First-principles data

Q: What does r2SCAN+rVV10 give for Ba3 O8 Ti3 [C2/m]?
A: The unit cell volume (Z = 2) is 387.2 Å³.

Q: What does r2SCAN give for Fe1 La1 O6 Re1 [C2/c]?
A: The unit cell volume is 463.3 Å³ and the number of formula units Z is 4.

Q: What does PET-OMat-S (machine-learned potential) give for S8 Tl2 Zn5 [I$\bar{4}$m2]?
A: The unit cell volume is 684.4 Å³ and the number of atoms in the cell is 30.

Q: What does SevenNet-0 (machine-learned potential) give for La2 Lu1 O6 Sc1 [Pm]?
A: The unit cell volume (10 atoms) is 147.5 Å³.

Q: What does r2SCAN give for Na2TaNbO6 [Imm2]?
A: The unit cell volume (20 atoms) is 247.3 Å³.

Task: estimate the PBEsol+D3 result for Zn3CdTe4 [Amm2].
Answer: unit cell volume 495.8 Å³, number of formula units Z 2 and volume per atom 30.99 Å³

Task: estimate the MACE-MPA-0 (machine-learned potential) result for Mg2Co3Cu3C2 [P-4m2].
Answer: unit cell volume 112.0 Å³ and number of atoms in the cell 10

Task: estimate the PET-OMat-S (machine-learned potential) result for Al2 As1 P1 [Cm].
Answer: unit cell volume 354.4 Å³, number of formula units Z 4 and volume per atom 22.15 Å³